DFT results

1. Sr8Sb5S (space group I-4): r²SCAN+rVV10 unscreened plasma frequency 1.42 eV, root mean square (RMS) electron velocity on the Fermi surface 2.21 ×10⁵ m/s, ρλ 58.0 ×10⁻¹⁶ Ω m², smallest intraband plasma frequency 1.41 eV, largest principal plasma frequency 1.44 eV, resistivity–mean free path product along the best axis 57.3 ×10⁻¹⁶ Ω m²
2. PtBaTeO6 (space group P312), at a temperature of 300 K: DFT (r2SCAN) median speed of the phonons responsible for heat conduction along the easiest heat-flow direction 2.0 km s⁻¹, median relaxation time τ of the heat carriers in the direction of maximum thermal conductivity 13 ps
3. In2Na2SiS6 (space group Cc), (010) surface: r²SCAN+rVV10 (remark: perhaps lowered by a distortion) surface energy σ 0.46 J m⁻²
4. MgGa2SiAs4 (space group I-42m), (102) surface: r²SCAN+rVV10 surface energy σ 0.84 J m⁻²
5. SnCo2Sc2 (space group Cmmm): r²SCAN + spin-orbit coupling orbital magnetic moment of scandium with spins along the b axis -0.005 Bohr magnetons, orbital magnetic moment of cobalt with spins along the b axis 0.057 Bohr magnetons, Co orbital moment for magnetization along the c axis 0.053 Bohr magnetons
6. Ti2GeSi3 (space group Pmmn), neutral titanium vacancy, under Ti-rich growth conditions, 2a site at x = 0.25, y = 0.25, z = 0.14: DFT (r2SCAN) unrelaxed formation energy E_f 3.14 eV, net magnetic moment change Δμ 0.0 Bohr magnetons
7. AlBa (space group P-1): hybrid DFT (HSE06) computed VBM–CBM gap 0.00 eV
8. Ag3InBr8 (space group C2/m): r²SCAN+rVV10 n(Ag 4d) per atom summed over filled states 9.7, centroid of the occupied Ag 4d PDOS (E_F = 0) -3.15 eV, n(In 5s) per atom summed over filled states 0.9, centroid of the occupied In 5s PDOS (E_F = 0) -6.58 eV, n(In 5p) per atom summed over filled states 1.5, n(Br 4p) per atom summed over filled states 5.4
9. In6CoCa (space group P4/mmm): DFT (r2SCAN) unscreened plasma frequency 3.74 eV, root mean square (RMS) electron velocity on the Fermi surface 5.31 ×10⁵ m/s, ρλ 20.5 ×10⁻¹⁶ Ω m², smallest intraband plasma frequency 3.70 eV, largest principal plasma frequency 3.80 eV, resistivity–mean free path product along the best axis 20.0 ×10⁻¹⁶ Ω m²
10. delafossite ScCuO2 (space group R-3m), antisite copper on the scandium sublattice: r²SCAN with HSE06 band edges number of unpaired electrons in the 0 charge state 2, number of unpaired electrons in the -1 charge state 1, number of unpaired electrons in the -2 charge state 0.00
11. VAuBeO4 (space group I-4): hybrid DFT (HSE06) computed VBM–CBM gap 2.36 eV
12. PbHgDy (space group F-43m): MACE-MPA-0 (machine-learned potential) formation energy per atom -0.23 eV/atom
13. α-Co2P2O7: r²SCAN+U and HSE06 static dielectric constant κ 7.5
14. Au2KCs3H6 (space group P-3m1): r²SCAN+rVV10 n(Cs 5p) per atom summed over filled states 6.0, centre of gravity of the occupied Cs 5p states with respect to the top of the valence band -8.75 eV, n(K 3p) per atom summed over filled states 6.0, centre of gravity of the occupied K 3p states with respect to the top of the valence band -14.20 eV, n(Au 5d) per atom summed over filled states 9.8, centre of gravity of the occupied Au 5d states with respect to the top of the valence band -3.31 eV
15. C14 FeBe2 (space group P63/mmc): DFT (r2SCAN) colour parameter L* 79, a* (CIELAB colour) 1, CIELAB yellow-blue coordinate b* 1, C* value in CIELAB color space 2
16. CuYBaSi3 (space group Fmmm): DFT (r2SCAN) barium 5d density of states at the Fermi energy per eV per barium atom 0.72, yttrium 4d density of states at the Fermi energy per eV per yttrium atom 0.94, copper 3d density of states at the Fermi energy per eV per copper atom 0.081, silicon 3p density of states at the Fermi energy per eV per silicon atom 0.21
17. Al4Mo2Y (space group I4/mmm): DFT (r2SCAN) DOS within ~0.2 eV of E_F 0.454 states/eV per atom
18. Ti2CrF9 (space group C2): r²SCAN+U (remark: without LO-TO splitting) highest phonon wavenumber at q = 0 (without LO–TO splitting) 683 cm-1
19. Al6Ru5Pt (space group Cmmm), with the lattice vectors of PtNi5Al6: DFT (LDA) computed VBM–CBM gap 0.00 eV
20. ScTeO3F (space group Pnna), scandium-site vanadium: hybrid DFT (HSE06) trap level E_t − E_v (+/0) 1.29 eV, donor ionization energy (+/0) 3.31 eV, acceptor ionization energy (0/−) 3.31 eV, trap depth E_c − E_t (0/−) 1.29 eV
21. Rb3SbTe3 (space group R3m), with the lattice vectors of Cs3SbTe3: hybrid DFT (HSE06) computed VBM–CBM gap 2.00 eV
22. SnPd5Se2 (space group I4/mmm), -3% equibiaxial strain in (001): r²SCAN+D3(BJ) V/N 17.3 Å3/atom
23. Ga3BP3Bi (space group Amm2): r²SCAN+D3(BJ) V/N 20.0 Å3/atom
24. La3SbO7 (space group P-1), Sb-121 Moessbauer spectrometry: DFT (r2SCAN) mean isomer shift δ with respect to InSb 7.71 mm/s